Compound & Method & Remark & Result \\
\hline
I-42m Ag2ZnSnS4(001) on F-43m ZnS(100) & r²SCAN+rVV10 & - & ideal work of separation 1.24 J m-2; closest atomic contact across the interface 2.43 Å; interface dipole -1.15 eV \\
C15 MgCu2(111)/tetragonal CuAl2(110) & r²SCAN+rVV10 & - & ideal work of separation 3.41 J m-2; closest atomic contact across the interface 2.39 Å; ΔΦ (MgCu2 relative to CuAl2) 0.0250 eV \\
rhombohedral MoB2(01-12)/zircon-type YVO4(100) & r²SCAN+rVV10 & this method failed a lab check: work of separation & ideal work of separation 1.60 J m-2 \\
Fd-3m Lu2Sn2O7(110) on Pnma GeS(001) & r²SCAN+rVV10 & - & ideal work of separation 0.773 J m-2; closest atomic contact across the interface 1.88 Å; interface dipole -1.00 eV \\
tetragonal Mn2Au(001)/bcc W(110), fit 3 & r²SCAN+rVV10 & - & ideal work of separation 4.19 J m-2; closest atomic contact across the interface 2.45 Å; ΔΦ (Mn2Au relative to W) -1.06 eV \\
P42/mnm MgF2(100) on I4/mmm XeF2(110) & r²SCAN+rVV10 & - & ideal work of separation 0.313 J m-2; closest atomic contact across the interface 2.11 Å; interface dipole 1.62 eV \\
Fm-3m TaN(100) on P-3m1 BaMg2Sb2(10-11) & r²SCAN+rVV10 & this method failed a lab check: work of separation & ideal work of separation 0.91 J m-2 \\
Im-3m Mo(110) on P63/mmc Ti2AlC(0001) & r²SCAN+rVV10 & - & ideal work of separation 5.02 J m-2; closest atomic contact across the interface 2.59 Å; ΔΦ (Mo relative to Ti2AlC) -0.00917 eV \\
cubic BaSe(100)/trigonal Rb2PtC2(10-10) & r²SCAN+rVV10 & - & ideal work of separation 0.226 J m-2; closest atomic contact across the interface 3.40 Å; interface dipole 0.693 eV \\
monoclinic Bi2Se3O10(110)/tetragonal BiOF(001) & r²SCAN+rVV10 & - & ideal work of separation 0.380 J m-2; closest atomic contact across the interface 2.23 Å; interface dipole 0.338 eV \\
Pnma GeSe(100) on R3m ZrCl2(0001) & r²SCAN+rVV10 & - & ideal work of separation 0.30 J m-2; closest atomic contact across the interface 3.47 Å; interface dipole 0.18 eV \\
tetragonal Cu2ZnGeSe4(001)/cubic PtP2(100) & r²SCAN+rVV10 & - & ideal work of separation 0.993 J m-2; closest atomic contact across the interface 2.30 Å; interface dipole -0.375 eV \\
cubic CoAl(100)/δ-NbN(100) & r²SCAN+rVV10 & - & ideal work of separation 3.88 J m-2; closest atomic contact across the interface 1.96 Å; ΔΦ (CoAl relative to NbN) 1.27 eV \\
rhombohedral Pt2Te3(0001)/fcc Cu(110), fit 2 & r²SCAN+rVV10 & - & ideal work of separation 1.44 J m-2; closest atomic contact across the interface 2.58 Å; ΔΦ (Pt2Te3 relative to Cu) 0.176 eV \\
Fm-3m Ag(111) on C2/c Lu2SiO5(11-1) & r²SCAN+rVV10 & this method failed a lab check: work of separation & ideal work of separation 0.862 J m-2 \\
hexagonal InN(11-20)/rhombohedral MoS2(0001) & r²SCAN+rVV10 & - & ideal work of separation 0.473 J m-2; closest atomic contact across the interface 2.87 Å; interface dipole 0.278 eV \\
orthorhombic CsCuO(010)/hexagonal WSe2(0001), fit 2 & r²SCAN+rVV10 & - & ideal work of separation 0.263 J m-2; closest atomic contact across the interface 3.81 Å; interface dipole -2.07 eV \\
PbFCl-type LaSF(001)/monoclinic V2Se9(110) & r²SCAN+rVV10 & - & ideal work of separation 0.35 J m-2; closest atomic contact across the interface 2.99 Å; interface dipole 0.29 eV \\
rhombohedral Pd20Te7(01-12)/monoclinic HgCdO2(11-1) & r²SCAN+rVV10 & this method failed a lab check: work of separation & ideal work of separation 0.98 J m-2 \\
rhombohedral InSe(0001)/trigonal BaMg2Bi2(0001) & r²SCAN+rVV10 & - & ideal work of separation 0.35 J m-2; closest atomic contact across the interface 2.97 Å \\
I4/mmm In(001) on P4/nmm TaMoN(001), fit 2 & r²SCAN+rVV10 & - & ideal work of separation 1.26 J m-2; closest atomic contact across the interface 2.97 Å; ΔΦ (In relative to TaMoN) 1.50 eV \\
hexagonal TaB2(10-11)/cubic Y2O3(110) & r²SCAN+rVV10 & this method failed a lab check: work of separation & ideal work of separation 1.28 J m-2 \\
orthorhombic SrSn(001)/monoclinic NdCuS2(001) & r²SCAN+rVV10 & this method failed a lab check: work of separation & ideal work of separation 1.05 J m-2 \\
orthorhombic TlF3(010)/tetragonal MgF2(100) & r²SCAN+rVV10 & - & ideal work of separation 1.21 J m-2; closest atomic contact across the interface 1.99 Å; interface dipole -0.270 eV \\
cubic ErAuSn(110)/tetragonal AlInAs2(112) [zincblende (110)] & r²SCAN+rVV10 & - & ideal work of separation 1.48 J m-2; closest atomic contact across the interface 2.55 Å; interface dipole -0.45 eV \\
fcc Pt(111)/B20 PdGa(100), fit 3 & r²SCAN+rVV10 & - & ideal work of separation 3.42 J m-2; closest atomic contact across the interface 2.40 Å; ΔΦ (Pt relative to PdGa) 1.25 eV \\
tetragonal MnPd(101)/tetragonal La2Pd2O5(110) & r²SCAN+rVV10 & this method failed a lab check: work of separation & ideal work of separation 1.70 J m-2 \\
rock-salt NdSb(100)/fcc Au(100) & r²SCAN+rVV10 & - & ideal work of separation 1.86 J m-2; closest atomic contact across the interface 2.79 Å; ΔΦ (NdSb relative to Au) -1.14 eV \\
R-3m KDyS2(10-14) on Pm-3m BaSnO3(110), fit 4 & r²SCAN+rVV10 & - & ideal work of separation 0.829 J m-2; closest atomic contact across the interface 2.22 Å; interface dipole -0.0263 eV \\
Ta-terminated Ta2B(001) with a Cr(110) overlayer & r²SCAN+rVV10 & this method failed its lab check & ideal work of separation 4.49 J m-2; work of adhesion (limited to the metal's work of cohesion) 4.49 J m-2; wetting angle θ 64 ° \\
Pm-3m HfIr3(111) on Pm-3m TaIr3(111) & r²SCAN+rVV10 & - & ideal work of separation 6.54 J m-2; closest atomic contact across the interface 2.69 Å; ΔΦ (HfIr3 relative to TaIr3) -0.481 eV \\
orthorhombic BaAg2(011)/X1-La2SiO5(10-1) & r²SCAN+rVV10 & this method failed a lab check: work of separation & ideal work of separation 0.84 J m-2 \\